{"formula": "Co2 Ni1 Y1", "sg": "R-3m, #166", "xc": "DFT-r2SCAN", "energy above hull [meV/atom]": 32, "cohesive energy [eV/atom]": 4.73, "states at Fermi level [per eV per atom]": 0.50, "unenhanced Sommerfeld coefficient [mJ/(mol K²)]": 4.68, "density [g/cm³]": 7.65}
{"formula": "Al1 La1 Sr1", "sg": "P6_3/mmc, #194", "xc": "DFT-r2SCAN", "energy above hull [meV/atom]": 72, "cohesive energy [eV/atom]": 3.34, "states at Fermi level [per eV per atom]": 0.23, "unenhanced Sommerfeld coefficient [mJ/(mol K²)]": 1.59, "density [g/cm³]": 4.28}
{"formula": "Am1 Cu3 Te3", "sg": "R-3, #148", "xc": "DFT-r2SCAN", "energy above hull [meV/atom]": 29, "cohesive energy [eV/atom]": 3.51, "states at Fermi level [per eV per atom]": 0.49, "unenhanced Sommerfeld coefficient [mJ/(mol K²)]": 8.12, "density [g/cm³]": 7.83, "formation energy with spin-orbit coupling [eV/atom]": -0.533}
{"formula": "Au1 Rh5 Ti2", "sg": "Pbam, #55", "xc": "DFT-r2SCAN", "energy above hull [meV/atom]": 0.0, "cohesive energy [eV/atom]": 5.64, "states at Fermi level [per eV per atom]": 0.65, "unenhanced Sommerfeld coefficient [mJ/(mol K²)]": 12.32, "density [g/cm³]": 11.68, "formation energy with spin-orbit coupling [eV/atom]": -0.648}